First-principles data

[G0W0 from r2SCAN] La4SbO4I (C2/m): calculated difference between the direct and fundamental G0W0 band gaps without excitonic effects = 0.10 eV